Computed values

| Formula | Space group | Functional | Result |
|---|---|---|---|
| SiCl$_2$F$_3$I | Cmce | rVV10 | volume of the unit cell 1257 Å³; number of formula units Z 8 |
| Hf$_2$CSe | R3m | TM | volume of the unit cell (hexagonal axes) 185.8 Å³; number of atoms in the cell 12; volume per atom 15.49 Å³ |